compound & space group & functional & result \\
\hline
tetragonal Y2Pd4P3 & No. 119 & r2SCAN meta-GGA & superconducting gap Δ 0.14 meV; relative spread of SC gap values 100 %; superconducting London penetration depth 85 nm; coherence length ξ 460 nm; γ (with electron-phonon mass enhancement) 7.7 mJ/(K² mol of formula units); spin-summed density of states at the Fermi energy 0.23 per eV per atom \\
hexagonal CaZnGe & No. 187 & r2SCAN meta-GGA & superconducting gap Δ 0.15 meV; relative spread of SC gap values 31 %; superconducting London penetration depth 110 nm; coherence length ξ 340 nm; γ (with electron-phonon mass enhancement) 3.4 mJ/(K² mol of formula units); spin-summed density of states at the Fermi energy 0.32 per eV per atom \\
hexagonal ScRu6P4 & No. 187 & r2SCAN meta-GGA & superconducting gap Δ 0.12 meV; relative spread of SC gap values 43 %; superconducting London penetration depth 77 nm; coherence length ξ 410 nm; γ (with electron-phonon mass enhancement) 15 mJ/(K² mol of formula units); spin-summed density of states at the Fermi energy 0.41 per eV per atom \\
tetragonal NiIr8 & No. 139 & PBEsol+SOC & superconducting gap Δ 0.10 meV; superconducting London penetration depth 45 nm; coherence length ξ 510 nm; γ (with electron-phonon mass enhancement) 34 mJ/(K² mol of formula units); spin-summed density of states at the Fermi energy 1.10 per eV per atom; intraband plasma frequency Ωp 5.3 eV \\